Calculated properties

[r²SCAN] Co6Zn3Si2Ge in Cmmm: cell volume (Z = 2) = 264.5 Å³
[r²SCAN] antiperovskite La3AlN: cell volume V = 132.8 Å³, number of formula units Z = 1
[HSE06] TiSnO3 in R-3: conventional cell volume (hexagonal axes, Z = 6) = 513.0 Å³
[r²SCAN] PtSiS in Pca21: unit cell volume (Z = 4) = 196.1 Å³
[r²SCAN] corundum-type In2O3 in R-3c: unit-cell volume (hexagonal axes) = 384.8 Å³, number of formula units Z = 6
[r²SCAN] RbHgF3 in P21: volume of the conventional unit cell (Z = 10) = 1256 Å³
[WC] BaAg2SiS3Se in Cmm2: conventional cell volume = 733.0 Å³, number of atoms in the cell = 32
[GGA-PBEsol] La6CuNi3 in Amm2: cell volume (Z = 2) = 487.3 Å³, volume per atom = 24.36 Å³
[vdW-DF-cx] Ga2AlN2P in P3m1: cell volume (Z = 1) = 82.91 Å³
[HSE06] ordered Cd0.4Zn0.6O in R3m: unit-cell volume (hexagonal axes, 30 atoms) = 407.0 Å³
[r²SCAN] LaNiCoSn2 in P4/nmm: cell volume = 204.4 Å³, number of formula units Z = 2, volume per atom = 20.44 Å³
[r²SCAN] DyPaO4 in I41/amd: unit-cell volume (24 atoms) = 307.7 Å³
[r²SCAN] Y2CoAs in Amm2: cell volume (Z = 2) = 173.2 Å³
[PET-OMat-S (machine-learned potential)] rock-salt ScP in Fm-3m: unit-cell volume = 150.6 Å³, number of atoms in the cell = 8
[r²SCAN] lithium niobite in P63/mmc: conventional cell volume = 76.03 Å³, number of atoms in the cell = 8
[r²SCAN] SrRu2Ge2 in Fddd: cell volume V (40 atoms) = 820.0 Å³, volume per atom = 20.50 Å³